Simulation summary

Compound; Space group; Functional; Total energy with respect to the I-42m-ordered phase [meV atom⁻¹]
As1 Cd4 I1 Se2; C2; DFT-HSE06; -4.028